According to r²SCAN+U, monoclinic Cr₂Ge₂O₇ (#12) has a total magnetic moment of 0.00 μB/formula unit.
According to r²SCAN+D4, monoclinic Cu₂Ga₃Se₄Br₃ (#6) has a total magnetic moment of 0.00 μB/formula unit.
At the r2SCAN level, trigonal Co₃PdCu₂ (#156) (remark: another spin order may be lower) shows a total magnetic moment of 5.80 μB/formula unit.
According to r2SCAN, inverse spinel Fe₃O₄ has a total magnetic moment of 3.99 μB/formula unit.
At the r2SCAN level, cubic GaAl₃As₄ (#217) shows a total magnetic moment of 0.00 μB/formula unit.
At the r²SCAN+rVV10 level, tetragonal Fr₂SrCdAt₆ (#87) shows a total magnetic moment of 0.00 μB/formula unit.
At the r2SCAN level, tetragonal Li₃ZnAl₂ (#141) shows a total magnetic moment of 0.00 μB/formula unit.
According to PBEsol, tetragonal Ir₂Be₃ (#139) has a total magnetic moment of 0.00 μB/formula unit.